{"formula": "C16H24CoN2O14S2", "sg": "P-1", "xc": "r2SCAN+rVV10", "electric field gradient Vzz at N [×10²¹ V/m²]": -2.53, "N-site field-gradient asymmetry parameter": 0.32, "magnitude of CQ(N) [MHz]": 1.25, "highest ν_NQR(N) [MHz]": 1.04, "electric field gradient Vzz at Co [×10²¹ V/m²]": 10.1, "Co-site field-gradient asymmetry parameter": 0.80}